## Ag$_2$CaSiS$_4$ (#23)
PBEsol results
computed energy band gap: 0.37 eV

## GeMo3C3Sn (Amm2)
PBEsol results
computed energy band gap: 0.00 eV